Y2HfInN in P4/mmm by r²SCAN -> imaginary dielectric function ε2 (interband only) at 0.5 eV 6.0, imaginary dielectric function ε2 (interband only) at 0.75 eV 4.1, imaginary dielectric function ε2 (interband only) at 1 eV 11, imaginary dielectric function ε2 (interband only) at 1.25 eV 17, imaginary dielectric function ε2 (interband only) at 1.5 eV 20, imaginary dielectric function ε2 (interband only) at 2 eV 22
trigonal SiO2 (01-11) deposited on orthorhombic CaNb2O4 (011) by r2SCAN+rVV10 -> shortest film–substrate distance 1.63 angstrom
Sc4NS in C2/m by r²SCAN -> PDOS(EF) of scandium 3d orbitals per eV per atom of Sc 0.48, PDOS(EF) of nitrogen 2p orbitals per eV per atom of N 0.017, PDOS(EF) of sulfur 3p orbitals per eV per atom of S 0.023
W2MoTe2Se4 in P3m1 by r2SCAN+rVV10 shifted to the HSE06 gap -> calculated E_onset − Eg 0.70 eV, E_onset (direct absorption, α = 10/μm) 1.70 eV, 589 nm absorption coefficient due to k-conserving transitions 17 per μm, ideal solar cell efficiency for a 0.5 μm thick absorber with direct absorption only 14.7 %